DFT results

Within r²SCAN, SrMgPd2Zn (I-4m2) is found to have a volume of 20.8 Å³ per atom.
The boron-fluorine pair (B_Si–F_i) in zinc-blende Si0.5Ge0.5 (ordered alloy phase) was studied in HSE (remark: B_Si–F_i(0) can rearrange into a lower defect; B_Si–F_i can rearrange into a lower defect; shallow levels aren't counted), where its highest stable charge equals 0 e.